{"compound": "B2 IrAl", "space_group": "#221", "method": "MACE-MPA-0 (machine-learned potential)", "volume [Å³/atom]": 13.6}